Calculated properties

dolomite calcium magnesium carbonate in No. 148 by r²SCAN+U => cell volume V (hexagonal axes, Z = 3) 319.2 Å³
trigonal AlSbO4 (aluminum antimonate) in No. 152 by PBE+D3 => cell volume V (18 atoms) 264.4 Å³
tetragonal Al2CoFe in No. 123 by EAM (force field) => cell volume V 52.69 Å³, number of formula units Z 1, volume per atom 13.17 Å³
orthorhombic AuVNb6 in No. 65 by r²SCAN => cell volume V 276.6 Å³, number of atoms in the cell 16, volume per atom 17.29 Å³